First-principles data

| Crystal | Space group | Case | Functional | Lowest optical phonon at the zone centre (negative if imaginary) [cm⁻¹] | Mean electronic relative permittivity | Long-wavelength refractive index (mean over directions) | Birefringence (extraordinary less ordinary index) |
|---|---|---|---|---|---|---|---|
| NaBa2AgBr6 | R3 | at 0.5 GPa | r2SCAN meta-GGA | 44.26 | 3.196 | 1.788 | -0.028 |